Simulation summary

## 4H-SiC, substitutional Li on the Si site, 2a site at x = 0, y = 0, z = 0, growth conditions giving the lowest defect formation energy
r2SCAN with HSE06 band edges results
remark: further charges may be stable
defect formation energy ΔH_D,q (q = 0, E_F = E_V): 5.05 eV
defect formation energy ΔH_D,q (q = -1, E_F = E_V): 6.35 eV
defect formation energy ΔH_D,q (q = -2, E_F = E_V): 8.11 eV
defect formation energy ΔH_D,q (q = -3, E_F = E_V): 10.32 eV